DFT results

Q: What does r2SCAN+D3(BJ)-ATM give for In2AlP3 (P63mc)?
A: The unit cell volume is 284.1 Å³, the number of atoms in the cell is 12 and the volume per atom is 23.68 Å³.

Q: What does DFT (LDA) give for GeO2 (Fddd)?
A: The conventional cell volume (24 atoms) is 244.5 Å³ and the volume per atom is 10.19 Å³.